{"compound": "ThCr4Al8", "space_group": "I4/mmm", "method": "LDA", "density [g/cc]": 5.63, "density of states at the Fermi energy [per eV per atom]": 0.90}
{"compound": "SrPd2Si2", "space_group": "P4/nmm", "method": "PBEsol", "density [g/cc]": 6.56, "density of states at the Fermi energy [per eV per atom]": 0.46}
{"compound": "Tm3AlS6", "space_group": "R-3", "method": "r2SCAN", "density [g/cc]": 5.26, "E_hull (compound itself excluded from the hull) [meV/atom]": 72}
{"compound": "YPb2", "space_group": "Cmcm", "method": "r2SCAN", "density [g/cc]": 9.77, "E_hull (compound itself excluded from the hull) [meV/atom]": -38, "cohesive energy of the solid [eV per atom]": 3.76, "density of states at the Fermi energy [per eV per atom]": 0.45}